Computed values

r2SCAN run on CaMgSn5 (Cmmm) finished: avg. Bader charge (Ca) = 1.33 e, avg. Bader charge (Mg) = 1.48 e, avg. Bader charge (Sn) = -0.56 e
r2SCAN run on Ru2DySi2 (I4/mmm) finished: avg. Bader charge (Dy) = 1.71 e, avg. Bader charge (Ru) = -1.13 e, avg. Bader charge (Si) = 0.27 e